Within DFT (r2SCAN), La3Y3MgS8 (R-3m) is found to have a ΔH_f of -2.30 eV per atom. Within LAK, Au2CuSbS4 (I-42m) (remark: doubtful: it includes the strain energy of another functional's geometry) is found to have a ΔH_f of -0.12 eV per atom.